DFT-PBEsol run on ordered PdGe₀.₅Si₀.₅ [Pmn2₁] finished: electronic density of states near the Fermi level (within about 0.4 eV) = 0.265 states/eV per atom
DFT-PBEsol run on B1 strontium sulfide, at p = 8 GPa finished: Hill-averaged shear modulus GH = 42.38 GPa, E_Hill = 109.2 GPa, C11 = 205.3 GPa, C12 = 26.17 GPa, C44 = 24.34 GPa
DFT-r2SCAN run on IrSc₃ [Pnma] finished: ρ = 6.35 g/cm3, E_hull (compound itself excluded from the hull) = 36 meV atom⁻¹, cohesive energy = 5.47 eV/atom, density of states at the Fermi energy = 0.59 per eV per atom
DFT-r2SCAN run on BaCuErS₃ [Cmcm] finished: average volume per atom = 22.7 Å³/atom
a calculation of effective masses (r²SCAN on HSE06+D3's structure, without spin-orbit coupling) run on SnS (tin monosulfide) [Pnma] finished: mean hole effective mass mh* = 0.31 mₑ, electron density-of-states effective mass = 0.49 mₑ, m*e along the lightest axis = 0.14 mₑ, largest principal value of the conduction-band effective mass tensor = 0.56 mₑ, energy separation to the next conduction band at the CBM = 0.87 eV, DOS effective mass md* for holes = 0.70 mₑ [measured: hole mass = 0.95 m_e (orthorhombic, density-of-states), electron mass = 0.45 m_e (orthorhombic, density-of-states)]
DFT-r2SCAN run on Li3LaAs2 [P-3m1] finished: ΔEf = -1.18 eV/atom
DFT-PBE run on Mn₅Si₃ [P6₃/mcm], (0001) biaxial strain, ε = +1.5% finished: calculated bandgap energy = 0.00 eV [measured: unstrained Mn5Si3 (P63/mcm): band gap = 0 eV (metallic, no gap)]
DFT-PBE run on Ga₂Ge₄Mn₆Ti [P6/mmm] finished: ρ = 7.35 g/cm3, E_hull (compound itself excluded from the hull) = 18 meV atom⁻¹, cohesive energy = 3.97 eV/atom, density of states at the Fermi energy = 0.50 per eV per atom